crystal & symmetry & case & theory & remark & result \\
\hline
Cu2MgSnS4 & I-42m & holes & r²SCAN + SOC & The undoped crystal's own electrons and holes change the coefficient by 10 μV/K or more up to 10¹⁸ per cm³ at 600 K and up to 10¹⁹ at 900 K, and the second set's often at heavier doping and lower temperature too. Those values, of which some even have their sign reversed, hang on the gap, and on giving electrons and holes the same relaxation time. r2SCAN usually makes a gap too narrow. HSE06 gives these bands a gap of 1.47 eV & maximum power factor divided by relaxation time at 300 K 16 ×10¹⁰ W/(m K² s); maximum power factor divided by relaxation time at 600 K 47 ×10¹⁰ W/(m K² s); maximum power factor divided by relaxation time at 900 K 71 ×10¹⁰ W/(m K² s) \\
RuAl2 & I4/mmm & holes & HSE06 + SOC & - & maximum power factor divided by relaxation time at 300 K with a Seebeck coefficient magnitude of at least 100 μV/K 8.4 ×10¹⁰ W/(m K² s); maximum power factor divided by relaxation time at 600 K with a Seebeck coefficient magnitude of at least 100 μV/K 42 ×10¹⁰ W/(m K² s) \\
orthorhombic barium hexafluorohafnate (BaHfF$_6$) & Cmme, #67 & negative charge carriers (e⁻) & HSE06 + SOC & - & maximum power factor divided by relaxation time at 300 K 6.6 ×10¹⁰ W/(m K² s); maximum power factor divided by relaxation time at 600 K 15 ×10¹⁰ W/(m K² s); maximum power factor divided by relaxation time at 900 K 20 ×10¹⁰ W/(m K² s) \\
monoclinic Ba$_2$PdAs$_2$O$_8$ & C2/m, #12 & negative charge carriers (e⁻) & r²SCAN + SOC & - & maximum power factor divided by relaxation time at 300 K 17 ×10¹⁰ W/(m K² s); maximum power factor divided by relaxation time at 600 K 24 ×10¹⁰ W/(m K² s); maximum power factor divided by relaxation time at 900 K 28 ×10¹⁰ W/(m K² s) \\
tetragonal ordered BeSe$_{0.5}$S$_{0.5}$ & P$\bar{4}$m2, #115 & hole transport & r²SCAN + SOC & - & maximum power factor divided by relaxation time at 300 K with a Seebeck coefficient magnitude of at least 100 μV/K 8.9 ×10¹⁰ W/(m K² s); maximum power factor divided by relaxation time at 600 K with a Seebeck coefficient magnitude of at least 100 μV/K 34 ×10¹⁰ W/(m K² s) \\
monoclinic silver rhodanide & - & negative charge carriers (e⁻) & r²SCAN + SOC & - & maximum power factor divided by relaxation time at 300 K 7.0 ×10¹⁰ W/(m K² s); maximum power factor divided by relaxation time at 600 K 21 ×10¹⁰ W/(m K² s); maximum power factor divided by relaxation time at 900 K 36 ×10¹⁰ W/(m K² s) \\
IrBr3 & C2/m & holes & r²SCAN + SOC & - & maximum power factor divided by relaxation time at 300 K 19 ×10¹⁰ W/(m K² s); maximum power factor divided by relaxation time at 600 K 21 ×10¹⁰ W/(m K² s); maximum power factor divided by relaxation time at 900 K 20 ×10¹⁰ W/(m K² s) \\
trigonal caesium aluminium molybdate (CsAlMo$_2$O$_8$) & P$\bar{3}$m1, #164 & hole transport & HSE06 + SOC & - & maximum power factor divided by relaxation time at 300 K 7.4 ×10¹⁰ W/(m K² s); maximum power factor divided by relaxation time at 600 K 17 ×10¹⁰ W/(m K² s); maximum power factor divided by relaxation time at 900 K 25 ×10¹⁰ W/(m K² s) \\
trigonal CuLuS$_2$ & P3m1, #156 & negative charge carriers (e⁻) & r²SCAN + SOC & - & maximum power factor divided by relaxation time at 300 K with a Seebeck coefficient magnitude of at least 100 μV/K 27 ×10¹⁰ W/(m K² s) \\
tetragonal HfBa$_2$Te$_2$S$_2$ & I4/mmm, #139 & hole transport & r²SCAN + SOC & The undoped crystal's own electrons and holes change the coefficient by 10 μV/K or more up to 10¹⁸ per cm³ at 300 K, up to 10¹⁹ at 600 K and up to 10²⁰ at 900 K, and the second set's often at heavier doping and lower temperature too. Those values, of which some even have their sign reversed, hang on the gap, and on giving electrons and holes the same relaxation time. r2SCAN usually makes a gap too narrow. HSE06 gives these bands a gap of 0.56 eV & maximum power factor divided by relaxation time at 300 K 4.0 ×10¹⁰ W/(m K² s); maximum power factor divided by relaxation time at 900 K 22 ×10¹⁰ W/(m K² s) \\
Sr10(PO4)6S & P-3 & electrons & r²SCAN + SOC & - & maximum power factor divided by relaxation time at 300 K 3.9 ×10¹⁰ W/(m K² s); maximum power factor divided by relaxation time at 600 K 9.8 ×10¹⁰ W/(m K² s); maximum power factor divided by relaxation time at 900 K 14 ×10¹⁰ W/(m K² s) \\
tetragonal tantalum(IV) oxide (TaO$_2$) & I4$_1$/a, #88 & negative charge carriers (e⁻) & r²SCAN + SOC & The undoped crystal's own electrons and holes change the coefficient by 10 μV/K or more up to 10¹⁹ per cm³ at 600 K and up to 10²⁰ at 900 K, and the second set's often at heavier doping and lower temperature too. Those values hang on the gap, and on giving electrons and holes the same relaxation time. r2SCAN usually makes a gap too narrow. HSE06 gives these bands a gap of 1.07 eV & maximum power factor divided by relaxation time at 300 K 9.9 ×10¹⁰ W/(m K² s); maximum power factor divided by relaxation time at 600 K 32 ×10¹⁰ W/(m K² s); maximum power factor divided by relaxation time at 900 K 56 ×10¹⁰ W/(m K² s) \\
cubic Sn$_3$As$_4$ & P$\bar{4}$3m, #215 & negative charge carriers (e⁻) & r²SCAN + SOC & The undoped crystal's own electrons and holes change the coefficient by 10 μV/K or more up to 10¹⁸ per cm³ at 900 K, and the second set's often at heavier doping and lower temperature too. Those values hang on the gap, and on giving electrons and holes the same relaxation time. r2SCAN usually makes a gap too narrow. HSE06 gives these bands a gap of 1.09 eV & maximum power factor divided by relaxation time at 300 K 9.2 ×10¹⁰ W/(m K² s); maximum power factor divided by relaxation time at 600 K 33 ×10¹⁰ W/(m K² s); maximum power factor divided by relaxation time at 900 K 66 ×10¹⁰ W/(m K² s) \\
triclinic TiCa$_4$N$_4$ & P$\bar{1}$, #2 & negative charge carriers (e⁻) & HSE06 + SOC & - & maximum power factor divided by relaxation time at 300 K 3.0 ×10¹⁰ W/(m K² s); maximum power factor divided by relaxation time at 600 K 8.1 ×10¹⁰ W/(m K² s); maximum power factor divided by relaxation time at 900 K 14 ×10¹⁰ W/(m K² s) \\
MgIn2SnAs4 & I-42m & holes & r²SCAN + SOC & The undoped crystal's own electrons and holes change the coefficient by 10 μV/K or more up to 10¹⁸ per cm³ at 600 K and up to 10¹⁹ at 900 K, and the second set's often at heavier doping and lower temperature too. Those values hang on the gap, and on giving electrons and holes the same relaxation time. r2SCAN usually makes a gap too narrow. HSE06 gives these bands a gap of 0.85 eV & maximum power factor divided by relaxation time at 300 K 8.8 ×10¹⁰ W/(m K² s); maximum power factor divided by relaxation time at 600 K 31 ×10¹⁰ W/(m K² s); maximum power factor divided by relaxation time at 900 K 58 ×10¹⁰ W/(m K² s) \\
tetragonal Sn$_2$CdBeAs$_4$ & I$\bar{4}$2m, #121 & hole transport & r²SCAN + SOC & The undoped crystal's own electrons and holes change the coefficient by 10 μV/K or more up to 10¹⁹ per cm³ at 600 K and up to 10²⁰ at 900 K, and the second set's often at heavier doping and lower temperature too. Those values, of which some even have their sign reversed, hang on the gap, and on giving electrons and holes the same relaxation time. r2SCAN usually makes a gap too narrow. HSE06 gives these bands a gap of 0.60 eV & maximum power factor divided by relaxation time at 300 K with a Seebeck coefficient magnitude of at least 100 μV/K 6.6 ×10¹⁰ W/(m K² s); maximum power factor divided by relaxation time at 600 K with a Seebeck coefficient magnitude of at least 100 μV/K 28 ×10¹⁰ W/(m K² s) \\